Computed values

| formula | symmetry | case | functional | remark | result | measured |
|---|---|---|---|---|---|---|
| IrMnBaO₆ | No. 149 | - | hybrid DFT (HSE06) | - | highest Mn on-site moment magnitude within atom-centered spheres 2.63 Bohr magnetons; highest Ir on-site moment magnitude within atom-centered spheres 1.18 Bohr magnetons; highest O on-site moment magnitude within atom-centered spheres 0.20 Bohr magnetons | - |
| C₂₆H₁₆O₂ | No. 14 | - | vdW-DF2 | - | calculated band-gap energy 1.95 eV | - |
| K2Te | Fm-3m | - | rev-vdW-DF2 | - | calculated direct band gap 2.11 eV | - |
| Tb₃WO₉B | No. 173 | Be replacing B | r2SCAN with HSE06 band edges | 4f levels left out | charge-state transition level (-/0) referenced to the VBM 1.25 eV; charge-state transition level (-/0) under the CBM 3.61 eV | - |
| HfNb2C2 | Immm | - | DFT (r2SCAN) | - | DOS at EF 0.27 per eV per atom | - |
| Ag2S3 | Fdd2 | (111) surface | r2SCAN+rVV10 | - | surface energy σ 0.35 J/m² | - |
| Ni2P | P-62m | - | DFT-PBE | - | cell length a 5.874 angstrom; lattice parameter c 3.374 angstrom | a = 5.862, c = 3.367 Å (hexagonal) |
| ZnCsAsTe₃ | No. 11 | - | r2SCAN+rVV10 | - | As 4p orbital occupancy per atom 2.9; occupied As 4p band center relative to the valence band maximum -3.68 eV; Te 5s orbital occupancy per atom 1.9; occupied Te 5s band center relative to the valence band maximum -10.46 eV; Te 5p orbital occupancy per atom 4.6; occupied Te 5p band center relative to the valence band maximum -1.87 eV | - |